Simulation summary

## SiS2 in P21/c, at T = 300 K
r2SCAN+rVV10 results
lattice thermal conductivity along the a axis: 1.5 W m⁻¹ K⁻¹
lattice thermal conductivity along [010]: 4.8 W m⁻¹ K⁻¹
κL along c: 8.1 W m⁻¹ K⁻¹

## LiAuF6 in R-3, at 300 K
r²SCAN results
cubic anharmonic force as a percentage of the harmonic force at classical thermal displacements: 16
Γ_4ph as a percentage of Γ_total for heat-carrying phonons: 14
percentage contribution of tunneling to thermal conductivity: 14

## Cs2Pb2PoCO3F2 in P-6m2
HSE06 results
calculated band gap: 1.52 eV

## Cu2Ba5S6 in Pbam
r2SCAN+rVV10 results
hull distance: 106 meV atom⁻¹
energy of cohesion: 4.75 eV atom⁻¹
volumetric mass density: 4.54 g cm⁻³

## NdCsS2 in R-3m
r2SCAN+rVV10 results
remark: 4f levels left out
hull distance: 0.0 meV atom⁻¹
volumetric mass density: 4.59 g cm⁻³

## Zn5Au5Ba2 in Amm2
r²SCAN results
volume per atom: 21.1 Å³ per atom

## GaPt5Pd2 in Pbam
r²SCAN results
ratio of absorption cross-section to particle volume for a small sphere suspended in water at wavelengths of 400 to 700 nm: 14 μm²/μm³
ratio of absorption cross-section to particle volume for a small sphere suspended in water at wavelengths of 700 to 1350 nm: 2.8 μm²/μm³

## Sc6CN2(001) surface in C2/m, Sc termination above N, Sc, Sc and C
r²SCAN results
scalar surface stress ½ Tr f (positive if tensile): -0.4 N/m